Computed values

DFT (r2SCAN) run on Zn3Al (C2/m) finished: resistivity times mean free path along worst axis = 7.81 ×10⁻¹⁶ Ω m²
DFT (r2SCAN) run on strontium platinum oxide (SrPtO3) (Cmcm) finished: rms displacement along one axis at 0 K (Sr) = 0.037 Å, rms displacement along one axis at 0 K (Pt) = 0.025 Å, rms displacement along one axis at 0 K (O) = 0.052 Å
DFT (r2SCAN) run on Cu2V2O7 (P-1), at 300 K finished: frequency below which heat is carried in 100 nm grains (50%) = 63 cm-1, frequency below which heat is carried in 100 nm grains (90%) = 266 cm-1
DFT (r2SCAN) run on calcium zinc germanide (Ca2ZnGe) (P2_1/m) finished: shear modulus = 32.6 GPa, Young's modulus = 78.4 GPa, Poisson ratio = 0.20, density = 3.63 g/cm³, hydrostatic bulk modulus = 42.8 GPa, universal anisotropy index = 0.51